Calculated properties

vacancy-ordered double perovskite Rb₂PdBr₆; r2SCAN+D3(BJ)-ATM; unit cell volume (Z = 4): 1116 Å³; volume per atom: 30.99 Å³